First-principles data

[DFT-r2SCAN] ordered Hf0.5Zr0.5O2 in Pc, monoclinic: cell volume = 134.3 Å³, number of atoms in the cell = 12, volume per atom = 11.19 Å³
[r²SCAN+rVV10] rutile (titania): cell volume (6 atoms) = 62.04 Å³, volume per atom = 10.34 Å³
[DFT-r2SCAN] BaSrLuFeO6 in F-43m, cubic: cell volume (40 atoms) = 523.0 Å³
[PET-OMat-S+D3(BJ) (machine-learned potential)] Mo4S6TeSe in P1, triclinic: cell volume = 223.1 Å³, number of formula units Z = 1
[DFT-r2SCAN] LuSnO in P4/nmm, tetragonal: cell volume = 115.0 Å³, number of formula units Z = 2
[DFT-PBEsol] BaMg2Sb2 in P-3m1: cell volume (5 atoms) = 158.2 Å³
[DFT-HSE06] GeSiO4 in I-4, tetragonal: cell volume = 189.0 Å³, number of formula units Z = 2, volume per atom = 15.75 Å³
[r²SCAN+rVV10] As2TeS2 in Pnma, orthorhombic: cell volume = 488.0 Å³, number of formula units Z = 4
[DFT-PBEsol] ordered Hf0.5Ti0.5O2 in P2_1/c, monoclinic: cell volume = 135.9 Å³, number of atoms in the cell = 12
[r²SCAN+D3(BJ)] rhombohedral potassium niobium oxide: cell volume (hexagonal axes, 15 atoms) = 192.9 Å³
[DFT-HSE06] La6Bi3PSe2 in C2/m, monoclinic: cell volume = 768.3 Å³, number of formula units Z = 2, volume per atom = 32.01 Å³
[DFT-r2SCAN] BaRh2Si2 in P2_1/c, monoclinic: cell volume = 409.0 Å³, number of formula units Z = 4, volume per atom = 20.45 Å³
[optB86b-vdW] TeSe5 in C2, monoclinic: cell volume = 317.5 Å³, number of atoms in the cell = 12
[LAK] HfSiC2 in P-4m2: cell volume (4 atoms) = 53.06 Å³
[DFT-PBEsol] Ga3InO6 in Cm: cell volume = 229.1 Å³, number of formula units Z = 2
[DFT-r2SCAN] Ga2RuO5 in Cmcm, orthorhombic: cell volume = 366.4 Å³, number of atoms in the cell = 32
[DFT-r2SCAN] Sc2TiLaO6 in R3, rhombohedral: cell volume (hexagonal axes, 30 atoms) = 376.8 Å³, volume per atom = 12.56 Å³
[r²SCAN+D4] 6H-zinc(II) sulfide: cell volume = 232.2 Å³, number of formula units Z = 6
[SevenNet-l3i5 (machine-learned potential)] Cd3SiO in Pm-3m, cubic: cell volume (Z = 1) = 95.06 Å³
[DFT-r2SCAN] Fr5OsO6 in C2/m, monoclinic: cell volume = 564.2 Å³, number of atoms in the cell = 24
[DFT-r2SCAN] MgSiO3 (magnesium metasilicate) in C222_1, orthorhombic: cell volume (20 atoms) = 258.8 Å³
[BEEF-vdW] MgZrPd2 in Fm-3m: cell volume (16 atoms) = 286.9 Å³, volume per atom = 17.93 Å³
[PBE+D3(BJ)] WReS4 in Pm, monoclinic: cell volume = 212.9 Å³, number of atoms in the cell = 12, volume per atom = 17.74 Å³
[SOGGA] zircon-type yttrium orthovanadate: cell volume = 314.0 Å³, number of atoms in the cell = 24